[WC] HfZrCSe (space group R3m): unit cell volume (hexagonal axes, Z = 3) = 193.3 Å³
[PBEsol] La4P3Sb (space group Cmmm): unit cell volume = 453.6 Å³, number of formula units Z = 2
[MACE-MPA-0 (machine-learned potential)] PbCdTe2 (space group P3m1): unit cell volume (4 atoms) = 170.0 Å³
[r2SCAN] SrCa4Mg (space group Pmma): unit cell volume (12 atoms) = 507.8 Å³, volume per atom = 42.32 Å³
[PBE] IrCu (space group P-6m2): unit cell volume = 27.12 Å³, number of formula units Z = 1
[r²SCAN+rVV10] Cd2Zn2TlAs3 (space group P6_3/mmc): unit cell volume = 383.7 Å³, number of atoms in the cell = 16
[r2SCAN] Li4VO4F (space group P-1): unit cell volume = 212.4 Å³, number of atoms in the cell = 20
[PBE] Mg4Zn3O7 (space group C2/m): unit cell volume (Z = 2) = 275.9 Å³
[PET-OMat-S (machine-learned potential)] ordered Sn0.4Ge0.6Se0.4Te0.6 (space group Imm2): unit cell volume (20 atoms) = 570.5 Å³, volume per atom = 28.53 Å³
[HSE06] Zn38PdO40 (space group P3m1): unit cell volume = 943.3 Å³, number of atoms in the cell = 79, volume per atom = 11.94 Å³
[r2SCAN] Ta4B5C (space group Cmcm): unit cell volume = 398.4 Å³, number of formula units Z = 4
[MACE-MPA-0 (machine-learned potential)] alpha-cesium lead iodide: unit cell volume (Z = 1) = 263.4 Å³
[HISS] La2CuGaAl6 (space group P4mm): unit cell volume = 200.8 Å³, number of atoms in the cell = 10, volume per atom = 20.08 Å³
[LAK] Sc3Si5 (space group P-62m): unit cell volume (8 atoms) = 134.4 Å³
[MACE-MPA-0 (machine-learned potential)] Bi2TeO6 (space group Cmce): unit cell volume (36 atoms) = 509.7 Å³, volume per atom = 14.16 Å³
[AM05] Sr-åkermanite (strontium magnesium disilicate): unit cell volume (24 atoms) = 333.6 Å³, volume per atom = 13.90 Å³